| compound | symmetry | method | remark | result |
|---|---|---|---|---|
| alpha-MgH₂ | P4₂/mnm | HSE | - | calculated minimum direct band gap 5.78 eV; calculated band gap with SOC 4.85 eV |
| K7PbBi2B15O30 | R32 | r²SCAN | - | calculated minimum direct band gap 3.82 eV; calculated band gap with SOC 3.09 eV |
| rhombohedral ErTlS₂ | R-3m | HSE | 4f levels left out | calculated minimum direct band gap 3.25 eV; calculated band gap with SOC 1.80 eV; calculated smallest same-k valence-to-conduction gap with SOC 3.13 eV |
| orthorhombic RbSO₂Br | Pmmn | HSE | - | calculated minimum direct band gap 2.71 eV; calculated band gap with SOC 2.68 eV |
| TlDyS2 | R-3m | GW (G0W0@r²SCAN) | 4f levels left out | calculated minimum direct band gap 3.88 eV; quasiparticle renormalization factor Z at the VBM 0.78; Z_CBM 0.81; calculated band gap with SOC 2.44 eV; calculated smallest same-k valence-to-conduction gap with SOC 3.81 eV |
| trigonal PdNiZnF₆ | P-31c | HSE | - | calculated minimum direct band gap 4.21 eV |
| C8H12CuN6O6 | P-1 | HSE | - | calculated minimum direct band gap 3.19 eV |
| orthorhombic GaMnLaO₅ | Pbam | r²SCAN+U | - | calculated minimum direct band gap 2.22 eV |
| trigonal Mo₂GaTlO₈ | P-3m1 | HSE | - | calculated minimum direct band gap 5.35 eV; calculated band gap with SOC 5.25 eV; calculated smallest same-k valence-to-conduction gap with SOC 5.30 eV |
| monoclinic La₂Si₃O₉ | C2/m | HSE | - | calculated minimum direct band gap 6.39 eV; calculated band gap with SOC 6.38 eV |
| rhombohedral NbAgF₆ | R-3 | r²SCAN | - | calculated minimum direct band gap 3.09 eV |
| cubic ZnB₄Se₃ | P-43m | r²SCAN | - | calculated minimum direct band gap 0.22 eV |
| triclinic Al₂CuSbO₆ | P-1 | r²SCAN+rVV10 | - | calculated minimum direct band gap 0.97 eV |
| cubic PuRbFr₂Cl₆ | Fm-3m | HSE | - | calculated minimum direct band gap 3.78 eV |
| orthorhombic Ag₂IF | Cmce | r²SCAN+rVV10 | - | calculated minimum direct band gap 1.40 eV |
| monoclinic VHgCsBr₆ | C2 | HSE | - | calculated minimum direct band gap 2.55 eV; calculated band gap with SOC 2.39 eV |
| triclinic Sm(IO₃)₃·2H₂O | P-1 | HSE | 4f levels left out | calculated minimum direct band gap 5.12 eV; calculated band gap with SOC 5.08 eV; calculated smallest same-k valence-to-conduction gap with SOC 5.08 eV |
| monoclinic Li₂B₂S₇ | C2/c | HSE | - | calculated minimum direct band gap 3.39 eV; calculated band gap with SOC 3.23 eV |
| monoclinic Ga₂InTe₃ | C2/m | HSE | - | calculated minimum direct band gap 1.63 eV; calculated band gap with SOC 1.54 eV; calculated smallest same-k valence-to-conduction gap with SOC 1.55 eV |
| monoclinic BiSnRb₃Sb₂ | Cm | HSE | - | calculated minimum direct band gap 0.08 eV; calculated band gap with SOC 0.00 eV |
| triclinic TiIn₂TlBr₆ | P-1 | HSE | - | calculated minimum direct band gap 2.21 eV; calculated band gap with SOC 2.10 eV |
| monoclinic Ba₃Si₂P₄ | C2/c | HSE | - | calculated minimum direct band gap 1.07 eV; calculated band gap with SOC 1.08 eV |
| ZrSe3 | P21/m | HSE | - | calculated minimum direct band gap 1.38 eV |
| BaPdO3 | P63cm | HSE | - | calculated minimum direct band gap 3.50 eV; calculated band gap with SOC 3.29 eV |
| orthorhombic HfKFrO₃ | Cmcm | HSE | - | calculated minimum direct band gap 4.77 eV; calculated band gap with SOC 4.65 eV; calculated smallest same-k valence-to-conduction gap with SOC 4.74 eV |
| trigonal AlCaAtO₆ | P-31c | HSE | - | calculated minimum direct band gap 3.13 eV; calculated band gap with SOC 3.07 eV; calculated smallest same-k valence-to-conduction gap with SOC 3.17 eV |
| monoclinic TaNiO₄ | P2/c | HSE | - | calculated minimum direct band gap 1.90 eV; calculated band gap with SOC 1.58 eV |
| cubic AlLa₃O₆ | Ia-3 | HSE | - | calculated minimum direct band gap 2.69 eV; theoretical density 5.78 g/cm³; E_hull (compound itself excluded from the hull) 330 meV atom⁻¹ |
| Ba8Ni6N7 | C2/c | r²SCAN | - | calculated minimum direct band gap 0.20 eV |
| Sr4ScRh2O9 | P321 | HSE | - | calculated minimum direct band gap 1.66 eV |
| triclinic Mn₂HgCuO₆ | P1 | r²SCAN+U | - | calculated minimum direct band gap 1.43 eV |
| tetragonal Ba₈P₅H | I-4 | HSE | - | calculated minimum direct band gap 1.94 eV |